Simulation summary

| formula | symmetry | functional | result |
|---|---|---|---|
| perovskite EuPdH$_3$ | - | r²SCAN | average Bader charge of Eu 1.43 e; average Bader charge of Pd -0.34 e; average Bader charge of H -0.37 e |
| monoclinic Cu$_2$HgF$_4$ | C2/c | r²SCAN | average Bader charge of Cu 1.26 e; average Bader charge of Hg 0.33 e; average Bader charge of F -0.71 e |
| trigonal RbKHgF$_6$ | P3m1 | r²SCAN | average Bader charge of Rb 0.92 e; average Bader charge of K 0.92 e; average Bader charge of Hg 1.78 e; average Bader charge of F -0.60 e |
| tetragonal MgBeTe$_2$ | P$\bar{4}$m2 | r2SCAN+rVV10 | average Bader charge of Mg 1.60 e; average Bader charge of Be 1.55 e; average Bader charge of Te -1.57 e |
| VFe2Pd6 | C2/m | r²SCAN | average Bader charge of V 1.14 e; average Bader charge of Fe 0.65 e; average Bader charge of Pd -0.41 e |
| monoclinic YAuZn$_3$ | P2$_1$/m | r²SCAN | average Bader charge of Y 1.72 e; average Bader charge of Au -1.31 e; average Bader charge of Zn -0.14 e |
| tetragonal Fe$_4$Ge | I4/m | r²SCAN | average Bader charge of Fe 0.10 e; average Bader charge of Ge -0.38 e |
| orthorhombic BaMgIn$_2$Sn | Imm2 | r²SCAN | average Bader charge of Ba 1.25 e; average Bader charge of Mg 1.39 e; average Bader charge of In -0.66 e; average Bader charge of Sn -1.31 e |
| tetragonal ZrTi$_4$Ni | P4/mmm | r²SCAN | average Bader charge of Zr -0.12 e; average Bader charge of Ni -1.45 e |
| orthorhombic Sr$_3$Zn$_2$Sn$_3$ | Cmcm | r²SCAN | average Bader charge of Sr 1.33 e; average Bader charge of Zn -0.29 e; average Bader charge of Sn -1.14 e |
| tetragonal TiTa$_2$Ir$_9$ | P4/mmm | r²SCAN | average Bader charge of Ti 1.65 e; average Bader charge of Ta 1.79 e; average Bader charge of Ir -0.58 e |
| monoclinic Sr$_2$Ir$_3$Ga$_9$ | C2/c | r²SCAN | average Bader charge of Sr 1.30 e; average Bader charge of Ir -1.44 e; average Bader charge of Ga 0.19 e |
| monoclinic C$_8$H$_{12}$CuN$_4$O$_6$V$_2$ | P2$_1$/c | r2SCAN+rVV10 | average Bader charge of Cu 1.20 e; average Bader charge of V 2.24 e; average Bader charge of C 0.54 e; average Bader charge of O -1.01 e; average Bader charge of N -1.32 e; average Bader charge of H 0.11 e |
| monoclinic BaSrCaWO$_6$ | Cm | r²SCAN | average Bader charge of Ba 1.59 e; average Bader charge of Sr 1.65 e; average Bader charge of Ca 1.57 e; average Bader charge of W 3.14 e; average Bader charge of O -1.32 e |
| orthorhombic IrAu$_2$Sn$_6$ | Immm | r²SCAN | average Bader charge of Ir -1.29 e; average Bader charge of Au -1.01 e; average Bader charge of Sn 0.55 e |
| wurtzite-stannite CZGeS | Pmn2₁, orthorhombic | r²SCAN | average Bader charge of Cu 0.54 e; average Bader charge of Zn 0.96 e; average Bader charge of Ge 1.37 e; average Bader charge of S -0.85 e |